compound  symmetry  case  theory  remark  result
MnCo4Al5  P4/mmm  neutral Al vacancy, site 2h at 0.5 0.5 0.11, Al-rich  DFT (r2SCAN)  ends as Co on Al's site beside a vacancy of Co  unrelaxed formation energy 3.14 eV; change of net moment 3.7 μB
triclinic thallium actinium tin chloride (TlAcSn₂Cl₈)  P1̄, No. 2  tin-119 Mössbauer spectra  r2SCAN+rVV10  -  isomer shift against CaSnO3 or SnO2 (Sn) 3.65 mm/s; quadrupole splitting (Sn) 1.34 mm/s; field gradient Vzz (Sn) -16.1 ×10²¹ V/m²; field gradient's asymmetry (Sn) 0.07
trigonal gold indium gallium oxide (Au₂InGaO₄)  P3̄m1, No. 164  temperature: 600, carriers: holes, doping: 19  DFT (r2SCAN)  -  polar phonon's effective energy 59 meV; longitudinal modulus, as AMSET was given it 212 GPa
AgHTe  P21/m  -  vdW-DF3-opt2  -  lowest optical phonon at the zone centre (negative if imaginary) 61.25 cm⁻¹
tetragonal AsF₅  I4/m, No. 87  -  r2SCAN+rVV10  -  bulk over shear modulus 1.29; longitudinal sound speed 3.83 km/s; transverse sound speed 2.36 km/s; mean sound speed 2.61 km/s; Debye temperature 338 K; minimum lattice thermal conductivity 0.90 W/(m K)
tetragonal MoSb₄O₁₂  I4/mmm, No. 139  -  r2SCAN+U  -  mean Bader charge (Mo) 2.37 e; mean Bader charge (Sb) 3.16 e; mean Bader charge (O) -1.25 e
orthorhombic sodium platinum sulfide (Na₂PtS₂)  Cmc2₁, No. 36  -  DFT (r2SCAN)  -  elastic constant (C44) 22.2 GPa; elastic constant (C55) 10.1 GPa; elastic constant (C66) 16.6 GPa
HgCdO2  C2/m  O vacancy, in equilibrium with the phases into which the crystal would decompose  r2SCAN with HSE06 band edges  further charges may be stable; The perfect crystal gains by a distortion that a defect or a carrier set off in another calculation, so it is probably unstable at 0 K, and these numbers are for the undistorted form  formation energy with Fermi level in mid gap 0.81 eV